Simulation summary

- Os(0001)–anatase-structured TiO2(101) interface: r2SCAN+rVV10 with HSE06 band edges electron barrier 0.32 eV
- lithium aluminum molybdate (LiAlMo2O8) (space group P-1), p-type carriers: HSE06 + spin-orbit coupling (remark: The holes are so heavy that they may hop rather than move in bands, which the calculation assumes) Seebeck coefficient at 600 K (doping 1e+18 per cm³) 851 μV/K, Seebeck coefficient at 600 K (doping 1e+19 per cm³) 653 μV/K, Seebeck coefficient at 600 K (doping 1e+20 per cm³) 455 μV/K, Seebeck coefficient at 600 K (doping 1e+21 per cm³) 257 μV/K
- BiNa2KI6 (space group C2): r2SCAN+rVV10 mean Bader basin volume (K) 21.8 Å³, mean Bader basin volume (Na) 10.3 Å³, mean Bader basin volume (Bi) 24.7 Å³, mean Bader basin volume (I) 54.7 Å³
- SnIr2Ca2 (space group Immm): r²SCAN bulk modulus 95 GPa
- orthorhombic Pt2Ge3(001) on trigonal ZrSe2(0001): r2SCAN+rVV10 (remark: this method failed a lab check: work of separation) work of separation 0.52 J/m²
- Zn2SnSe4 (space group I-4), Mn on Sn's site: HSE06 transition level above valence band (0/-1) 0.56 eV, transition level below conduction band (0/-1) 1.21 eV, transition level above valence band (-1/-2) 0.98 eV, transition level below conduction band (-1/-2) 0.79 eV
- ordered In0.5Ga0.25Al0.25S (space group I-4): r2SCAN+rVV10 shifted to the HSE06 gap refractive index at long wavelengths 2.72, electronic permittivity 7.41, refractive index at 589 nm 3.08, birefringence at long wavelengths 0.233, birefringence at 589 nm 0.264, onset of direct absorption at 1 per μm 2.38 eV
- BiHoBr6 (space group C2): r2SCAN+rVV10 shifted to the HSE06 gap (remark: 4f levels left out) onset of direct absorption at 1 per μm 4.43 eV, calculated onset above band gap 0.03 eV, onset of direct absorption at 10 per μm 4.51 eV, direct absorption at 589 nm 0.00 per μm, efficiency of an ideal solar cell 0.5 μm thick by direct absorption 0.0 %
- I-42d AgInSe2(110) on F-43m CdSe(110): r2SCAN+rVV10 with HSE06 band edges (remark: not checked against measurements) valence offset (film less substrate) 0.35 eV, conduction offset (film less substrate) -0.16 eV
- Ga2MgSiN4(101) (space group I-42m): r²SCAN surface energy 2.61 J/m2
- ReLa3O8 (space group Cmcm), p-type carriers: HSE06 + spin-orbit coupling Seebeck coefficient at 600 K (doping 1e+18 per cm³) 796 μV/K, Seebeck coefficient at 600 K (doping 1e+19 per cm³) 597 μV/K, Seebeck coefficient at 600 K (doping 1e+20 per cm³) 399 μV/K, Seebeck coefficient at 600 K (doping 1e+21 per cm³) 201 μV/K
- Ca2HfSnN4 (space group P2/m), (111) surface, ending in 2 N over Ca2HfSn, from the bulk band edges: HSE06 surface ionization energy 4.16 eV
- AlPtRuHf (space group I-4m2): r²SCAN mean interband ε2 from 800 to 2500 nm 12
- Zr2At5Cl (space group Amm2): r2SCAN+rVV10 electrons per atom (filled shells, Zr 4d) 2.8, band centre from the valence band top (filled shells, Zr 4d) -3.30 eV, electrons per atom (filled shells, At 6p) 5.2, band centre from the valence band top (filled shells, At 6p) -3.52 eV, electrons per atom (filled shells, Cl 3p) 5.4, band centre from the valence band top (filled shells, Cl 3p) -5.57 eV
- yttrium fluoride (YF3) (space group Pnma), migration of the Si interstitial, orthorhombic, +4 charge state: HSE06 (remark: 1 of the search's elastic bands or relaxations gave no result, which could hide a lower path) migration barrier (along [0 1 0]) 2.35 eV
- Ru4Ni3PdP4 (space group P-43m): SevenNet-0 (machine-learned potential) shear modulus (Hill average) 41.27 GPa, Young's modulus (Hill average) 116.2 GPa, highest zone-centre vibration of the computed cell 398.2 cm⁻¹, energy of mixing from RuPdP and RuNiP in the F-43m structure 9.785 meV/atom, Poisson's ratio (Hill average) 0.407, longitudinal speed of sound in a polycrystal 5.675 km/s
- Ag2Ba3As4 (space group C2/m): r2SCAN+rVV10 electrons per atom (filled shells, Ba 5p) 6.0, band centre from the Fermi level (filled shells, Ba 5p) -13.57 eV, electrons per atom (filled shells, Ag 4d) 9.8, band centre from the Fermi level (filled shells, Ag 4d) -5.07 eV, electrons per atom (filled shells, As 4s) 1.8, band centre from the Fermi level (filled shells, As 4s) -10.52 eV
- Ba3B2S6 (space group C2/m): r2SCAN+rVV10 shifted to the HSE06 gap refractive index at long wavelengths 2.15, electronic permittivity 4.62, refractive index at 589 nm 2.24, birefringence at long wavelengths 0.247, birefringence at 589 nm 0.287, Abbe number 16
- CoNiZn2 (space group P4/mmm): HSE06 (remark: without LO-TO splitting) top optical phonon 244 cm-1
- InNi2Zr2 (space group P4/mbm): r²SCAN resistivity times mean free path along worst axis 29.3 ×10⁻¹⁶ Ω m²
- CrInF3 (space group P-1): r2SCAN+U+rVV10 bulk over shear modulus 1.91, longitudinal sound speed 2.97 km/s, transverse sound speed 1.65 km/s, mean sound speed 1.84 km/s, Debye temperature 219 K, minimum lattice thermal conductivity 0.56 W/(m K)
- InNi5Ca (space group R-3m): r²SCAN volume 14.2 Å³/atom
- ZnSc2Se4 (space group Fd-3m): r²SCAN Debye mean of the sound speeds 2.80 km/s, highest sound speed in any direction 5.00 km/s, lowest sound speed in any direction 2.16 km/s, acoustic impedance of a polycrystal 22.6 MRayl, least lattice thermal conductivity at 300 K by Cahill's model 0.62 W/(m K)
- Zn4Pd5Sc (space group P4/mmm): r²SCAN permittivity at 633 nm (ε1) -7.5, permittivity at 633 nm (ε2) 10
- Sc2SeS2 (space group Immm): r²SCAN thermal pressure at 300 K (a) 1.9 MPa/K, thermal pressure at 300 K (b) 1.8 MPa/K, thermal pressure at 300 K (c) 1.5 MPa/K
- M-type lutetium tantalate (space group C2/c): HSEsol calculated smallest direct gap 5.724 eV
- Pt2Cr2TiTa3 (space group I4mm): PBEsol (remark: without LO-TO splitting) top optical phonon 282 cm-1
- ordered Na1.5Li0.5NpN3 (space group C2/m): r²SCAN distance to the next valence band 0.16 eV
- Al13Mg3 (space group Amm2): r²SCAN volume 17.0 Å³/atom
- AlCoCe (space group C2/m): r²SCAN states at the Fermi level 0.71 per eV per atom
- V4SiS8 (space group F-43m): PBEsol lowest optical phonon at the zone centre (negative if imaginary) -62.49 cm⁻¹
- AlB3N4 (space group P-4m2), +1.5% uniaxial strain along [110]: evGW0@r2SCAN calculated band gap 4.92 eV